Simulation summary

Q: What does PBEsol give for Ga4As3P (Pmm2)?
A: The unit-cell volume (8 atoms) is 176.0 Å³.

Task: estimate the PET-OMat-S (machine-learned potential) result for Pb5Se4Te (R3m).
Answer: unit cell volume (hexagonal axes) 1048 Å³ and number of formula units Z 3

Q: What does r2SCAN give for tetragonal TiNiAl₂ (P4/mmm, No. 123)?
A: The volume of the conventional unit cell is 55.28 Å³ and the number of atoms in the cell is 4.

Task: estimate the PBEsol result for monoclinic Ni₃Ge₄ (C2/m, No. 12).
Answer: unit cell volume 194.5 Å³ and number of atoms in the cell 14

Task: estimate the PBEsol result for orthorhombic ordered Sc₀.₅Al₀.₅N (Amm2, No. 38).
Answer: cell volume 237.2 Å³ and number of atoms in the cell 24

Q: What does r2SCAN+rVV10 give for monoclinic KTlCdSe₂ (C2/m, No. 12)?
A: The unit cell volume is 624.4 Å³ and the number of formula units Z is 4.

Q: What does PET-OMat-S (machine-learned potential) give for tetragonal CaAuBi (P4/nmm, No. 129)?
A: The unit cell volume (Z = 2) is 168.6 Å³.

Task: estimate the r2SCAN+rVV10 result for orthorhombic ordered CdTe₀.₅Se₀.₅ (Pmc2₁, No. 26).
Answer: conventional cell volume 251.2 Å³ and number of atoms in the cell 8